Simulation summary

Si3Ge in Fm-3m / r2SCAN+rVV10 / conventional cell volume: 246.8 Å³ / number of formula units Z: 4
Ag2HgSiTe4 in Pc / DFT-r2SCAN / conventional cell volume (16 atoms): 505.8 Å³ / volume per atom: 31.61 Å³